DFT results

Within DFT-PBEsol, Fe5Co4Ni in P4/mmm (remark: another spin order may be lower) is found to have a total spin moment of 21.28 μB/formula unit.
C1 S1 Ta2 in P-3m1, trigonal was studied in DFT-r2SCAN, where its total spin moment equals 0.00 μB/formula unit.
CaMgAlCN in P3m1 was studied in DFT-r2SCAN, where its total spin moment equals 0.00 μB/formula unit.
O6 Sr3 V1 in Cmc2_1, orthorhombic was studied in DFT-r2SCAN, where its total spin moment equals 0.00 μB/formula unit.